First-principles data

| Formula | Symmetry | Case | Functional | Result |
|---|---|---|---|---|
| FePO₄·H₂O | C2/c | - | r2SCAN+U | modulus of rigidity (G) 45.4 GPa; E-modulus 113 GPa; Poisson's ratio 0.25; ρ 3.19 g/cc; bulk modulus B 67.4 GPa; universal anisotropy index A^U 0.75 |
| Bi2WO6 | C2/m | -3% uniaxial strain along [010] | mBJ | m_e* 1.25 m_0 |
| Mo₈Ta₂W | C2/m | - | r2SCAN | interband ε_2 at 0.5 eV 50; interband ε_2 at 0.75 eV 30; interband ε_2 at 1 eV 32; interband ε_2 at 1.25 eV 33; interband ε_2 at 1.5 eV 31; interband ε_2 at 2 eV 28 |
| Ca₂NbO₆Sc | P2₁/c | - | r2SCAN | RMS atomic displacement (Nb, a axis, 298 K) 0.058 Å; r.m.s. amplitude of vibration of niobium parallel to the b axis at 298 K 0.056 Å; square root of the c-axis mean-square displacement (MSD) of Nb at 298 K 0.058 Å; RMS atomic displacement (O, a axis, 298 K) 0.080 Å; r.m.s. amplitude of vibration of oxygen parallel to the b axis at 298 K 0.081 Å; square root of the c-axis mean-square displacement (MSD) of O at 298 K 0.083 Å |
| La2Ir3Ga5 | Ibam | - | r2SCAN | unscreened Drude plasma frequency ħω_p 2.48 eV; lowest bare plasma energy over all polarisations 2.11 eV; lowest volume plasmon energy E_p 14.55 eV; solar absorptance α_s (opaque) 49 %; luminous transmittance of a 10 nm thick film 30 %; hyperbolic window width 0.00 eV |
| C₆H₈P₈S₈ | C2/m | at 3 GPa | LDA | DOS near E_F (about ±0.4 eV) 0.183 states/eV per atom |
| AlNZr₂ MAX phase | - | - | r2SCAN | modulus of rigidity (G) 104 GPa; E-modulus 254 GPa; Poisson's ratio 0.22; ρ 5.65 g/cc; bulk modulus B 151 GPa; universal anisotropy index A^U 0.06 |
| AsFSe₂Sr | P4/nmm | - | r2SCAN+rVV10 | energy above hull (E_hull) 58 meV/atom; cohesive energy E_c 4.03 eV/atom; ρ 5.16 g/cc |